Calculated properties

According to DFT (r2SCAN), a neutral missing chlorine atom in La4NS3Cl3 (No. 186) (μ_Cl at the Cl-rich limit) has a formation energy of 4.4 eV.

At the DFT-PBEsol level, a neutral S vacancy in Zn6S2Se3Te (P-4m2) (24-atom cell, from the pure elements) shows a formation energy of 3.4 eV.

According to DFT (r2SCAN), a neutral missing nickel atom in ZrNi9In2 (No. 166) (3b position, fractional coordinates (0, 0, 0.5), nickel-rich conditions) has a formation energy of 0.9 eV.

According to r²SCAN+SOC, a neutral scandium interstitial in Sc6Sn2N (No. 225) (36-atom supercell, elemental reference states) (remark: doubtful: it includes the strain energy of another functional's geometry) has a formation energy of 4.3 eV.

According to DFT (r2SCAN), a neutral missing aluminum atom (next to 10 Al and 4 Cr) in CrAl2 (No. 63) (chromium-rich, 48 atoms/cell) has a formation energy of 0.7 eV.

According to PET-OMat-S+D3(BJ) (machine-learned potential), a neutral Ga vacancy (site 3 of 3) in Nb2Ga3Al3 (P-4m2) (32-atom cell, from the pure elements) has a formation energy of 2.2 eV.

According to SOGGA, a neutral Zn vacancy in Ca6ZnGa (I4/mmm) (32-atom cell, from the pure elements) (remark: doubtful: it includes the strain energy of another functional's geometry) has a formation energy of 0.7 eV.

According to PET-OMAD-S (machine-learned potential), a neutral lithium interstitial defect in Na2CS3 (No. 15) (36-atom supercell, elemental reference states) has a formation energy of -1.1 eV.

According to mBEEF, a neutral missing tungsten atom (site 4 of 4) in W5Mo7 (No. 10) (molybdenum-rich, 24 atoms/cell) (remark: doubtful: it includes the strain energy of another functional's geometry) has a formation energy of 3.5 eV.

According to PET-OMat-S (machine-learned potential), a neutral yttrium interstitial in YRuIn5 (No. 123) (28-atom supercell, elemental reference states) has a formation energy of -0.4 eV.

According to r²SCAN+rVV10, a neutral missing oxygen atom in Te2SO7 (No. 31) (4b position, fractional coordinates (0.14, 0.48, 0.36), oxygen-rich conditions) has a formation energy of 2.7 eV.

According to DFT-PBEsol, a neutral Hf vacancy (site 2 of 2) in Hf5TiN6 (R32) (48-atom cell, from the pure elements) has a formation energy of 4.5 eV.